Calculations on GaAlTe2 (space group P-6m2, No. 187) with r2SCAN+rVV10 and r2SCAN yield a wavenumber of the most intense Raman band of 102 cm-1, an integrated intensity of the strongest Raman line as a percentage of the total of 91, a differential Raman cross section per unit volume of the strongest line of 6700 ×10⁻⁹ per cm per sr, a total Raman efficiency S_tot of 7400 ×10⁻⁹ per cm per sr and an average electronic dielectric constant of 7.79.

With r2SCAN, we obtain for CaAl2Se2S2 (space group Cccm) a wavenumber of the most intense Raman band of 322 cm-1, an integrated intensity of the strongest Raman line as a percentage of the total of 39, a differential Raman cross section per unit volume of the strongest line of 590 ×10⁻⁹ per cm per sr, a total Raman efficiency S_tot of 1500 ×10⁻⁹ per cm per sr and an average electronic dielectric constant of 4.89.

With r2SCAN, we obtain for Rb2GeF6 (space group P-3m1, No. 164) a wavenumber of the most intense Raman band of 604 cm-1, an integrated intensity of the strongest Raman line as a percentage of the total of 62, a differential Raman cross section per unit volume of the strongest line of 33 ×10⁻⁹ per cm per sr, a total Raman efficiency S_tot of 53 ×10⁻⁹ per cm per sr and an average electronic dielectric constant of 2.07.

Calculations on BaSc2F8 (space group C2, No. 5) with r2SCAN yield a wavenumber of the most intense Raman band of 568 cm-1, an integrated intensity of the strongest Raman line as a percentage of the total of 15, a differential Raman cross section per unit volume of the strongest line of 12 ×10⁻⁹ per cm per sr, a total Raman efficiency S_tot of 80 ×10⁻⁹ per cm per sr and an average electronic dielectric constant of 2.33.

Calculations on Sr2MgP2 (space group Cmc2_1, No. 36) with r2SCAN+rVV10 and r2SCAN yield a wavenumber of the most intense Raman band of 114 cm-1, an integrated intensity of the strongest Raman line as a percentage of the total of 30, a differential Raman cross section per unit volume of the strongest line of 330 ×10⁻⁹ per cm per sr, a total Raman efficiency S_tot of 1100 ×10⁻⁹ per cm per sr and an average electronic dielectric constant of 6.87.

Calculations on PdSi3P4 (space group I-42m, No. 121) with r2SCAN yield a wavenumber of the most intense Raman band of 275 cm-1, an integrated intensity of the strongest Raman line as a percentage of the total of 45, a differential Raman cross section per unit volume of the strongest line of 26000 ×10⁻⁹ per cm per sr, a total Raman efficiency S_tot of 58000 ×10⁻⁹ per cm per sr and an average electronic dielectric constant of 16.47.

With r2SCAN, we obtain for Ca6GaN5 (space group P6_3/mcm, No. 193) a wavenumber of the most intense Raman band of 194 cm-1, an integrated intensity of the strongest Raman line as a percentage of the total of 56, a differential Raman cross section per unit volume of the strongest line of 1300 ×10⁻⁹ per cm per sr, a total Raman efficiency S_tot of 2300 ×10⁻⁹ per cm per sr and an average electronic dielectric constant of 5.12.

With r2SCAN, we obtain for HgZn2S3 (space group Fdd2, No. 43) a wavenumber of the most intense Raman band of 54 cm-1, an integrated intensity of the strongest Raman line as a percentage of the total of 26, a differential Raman cross section per unit volume of the strongest line of 490 ×10⁻⁹ per cm per sr, a total Raman efficiency S_tot of 1900 ×10⁻⁹ per cm per sr and an average electronic dielectric constant of 6.40.

With r2SCAN, we obtain for huntite-type DyAl3(BO3)4 a wavenumber of the most intense Raman band of 1023 cm-1, an integrated intensity of the strongest Raman line as a percentage of the total of 28, a differential Raman cross section per unit volume of the strongest line of 11 ×10⁻⁹ per cm per sr, a total Raman efficiency S_tot of 40 ×10⁻⁹ per cm per sr and an average electronic dielectric constant of 3.08.

With r2SCAN, we obtain for Mg2AsPO7 (space group Cm, No. 8) a wavenumber of the most intense Raman band of 851 cm-1, an integrated intensity of the strongest Raman line as a percentage of the total of 27, a differential Raman cross section per unit volume of the strongest line of 55 ×10⁻⁹ per cm per sr, a total Raman efficiency S_tot of 200 ×10⁻⁹ per cm per sr and an average electronic dielectric constant of 2.80.

With r2SCAN, we obtain for CaZr(AsO4)2 (space group I-4m2, No. 119) a wavenumber of the most intense Raman band of 896 cm-1, an integrated intensity of the strongest Raman line as a percentage of the total of 33, a differential Raman cross section per unit volume of the strongest line of 180 ×10⁻⁹ per cm per sr, a total Raman efficiency S_tot of 550 ×10⁻⁹ per cm per sr and an average electronic dielectric constant of 3.63.